First-principles data

[r2SCAN] Zr2P (Pnma): Zr 4d PDOS at EF (states/eV/Zr atom) = 1.00, P 3p PDOS at EF (states/eV/P atom) = 0.11
[r2SCAN] florenskyite (TiFeP): Ti 3d PDOS at EF (states/eV/Ti atom) = 0.78, Fe 3d PDOS at EF (states/eV/Fe atom) = 0.78, P 3p PDOS at EF (states/eV/P atom) = 0.079
[r2SCAN] SrCa14La (No. 123): Sr 4d PDOS at EF (states/eV/Sr atom) = 1.09, Ca 3d PDOS at EF (states/eV/Ca atom) = 0.64, La 5d PDOS at EF (states/eV/La atom) = 1.17, La 4f PDOS at EF (states/eV/La atom) = 0.075
[r2SCAN] Ti3Pd4Au (No. 51): Ti 3d PDOS at EF (states/eV/Ti atom) = 1.03, Pd 4d PDOS at EF (states/eV/Pd atom) = 0.23, Au 5d PDOS at EF (states/eV/Au atom) = 0.11
[r2SCAN] TiTaC (No. 156): Ti 3d PDOS at EF (states/eV/Ti atom) = 0.96, Ta 5d PDOS at EF (states/eV/Ta atom) = 0.69, C 2p PDOS at EF (states/eV/C atom) = 0.10
[r2SCAN+rVV10] La3PtNTe (No. 11): La 5d PDOS at EF (states/eV/La atom) = 0.35, La 4f PDOS at EF (states/eV/La atom) = 0.030, Pt 5d PDOS at EF (states/eV/Pt atom) = 0.042, N 2p PDOS at EF (states/eV/N atom) = 0.030, Te 5s PDOS at EF (states/eV/Te atom) = 0.007, Te 5p PDOS at EF (states/eV/Te atom) = 0.078
[r2SCAN] Sr2InSi2 (No. 65): Sr 4d PDOS at EF (states/eV/Sr atom) = 0.37, In 5s PDOS at EF (states/eV/In atom) = 0.085, In 5p PDOS at EF (states/eV/In atom) = 0.45, Si 3p PDOS at EF (states/eV/Si atom) = 0.28
[r2SCAN+rVV10] Sr4Se3 (No. 166): Sr 4d PDOS at EF (states/eV/Sr atom) = 0.30, Se 4p PDOS at EF (states/eV/Se atom) = 0.006
[r2SCAN] Mg2HfNb3N6 (C2/m): Hf 5d PDOS at EF (states/eV/Hf atom) = 0.17, Nb 4d PDOS at EF (states/eV/Nb atom) = 0.78, N 2p PDOS at EF (states/eV/N atom) = 0.13
[r2SCAN] Ba2Ag7In (No. 115): Ba 5d PDOS at EF (states/eV/Ba atom) = 0.52, Ag 4d PDOS at EF (states/eV/Ag atom) = 0.034, In 5s PDOS at EF (states/eV/In atom) = 0.053, In 5p PDOS at EF (states/eV/In atom) = 0.77
[r2SCAN] MgNi6Ga6 (No. 71): Ni 3d PDOS at EF (states/eV/Ni atom) = 0.57, Ga 4s PDOS at EF (states/eV/Ga atom) = 0.058, Ga 4p PDOS at EF (states/eV/Ga atom) = 0.35
[r2SCAN] Ca5PtAu2 (No. 55): Ca 3d PDOS at EF (states/eV/Ca atom) = 0.39, Pt 5d PDOS at EF (states/eV/Pt atom) = 0.055, Au 5d PDOS at EF (states/eV/Au atom) = 0.030
[r2SCAN] PuPd2Si2 (No. 139): Pu 6d PDOS at EF (states/eV/Pu atom) = 0.55, Pu 5f PDOS at EF (states/eV/Pu atom) = 2.16, Pd 4d PDOS at EF (states/eV/Pd atom) = 0.33, Si 3p PDOS at EF (states/eV/Si atom) = 0.32
[r2SCAN] Mg5Au3In (P63/mcm): Au 5d PDOS at EF (states/eV/Au atom) = 0.033, In 5s PDOS at EF (states/eV/In atom) = 0.089, In 5p PDOS at EF (states/eV/In atom) = 0.26
[r2SCAN] Zr3MnSi2 (No. 62): Zr 4d PDOS at EF (states/eV/Zr atom) = 0.70, Mn 3d PDOS at EF (states/eV/Mn atom) = 0.71, Si 3p PDOS at EF (states/eV/Si atom) = 0.14
[r2SCAN] Cr3FeP4 (No. 6): Cr 3d PDOS at EF (states/eV/Cr atom) = 0.47, Fe 3d PDOS at EF (states/eV/Fe atom) = 0.69, P 3p PDOS at EF (states/eV/P atom) = 0.11